r2SCAN meta-GGA run on Bi6TaO12 [R-3] finished: formation energy = -1.58 eV/atom
r²SCAN+U+rVV10 run on Br4HV [C2/c] finished: hole effective mass along [10−1] = 0.99 mₑ, hole mass 5° off [101] = 3.7 mₑ